- MnSn(BO3)2 in R-3: r²SCAN+U volume of the conventional unit cell (hexagonal axes, 30 atoms) 303.9 Å³
- Si4WZr in P2: PBEsol volume of the unit cell 263.6 Å³, number of formula units Z 3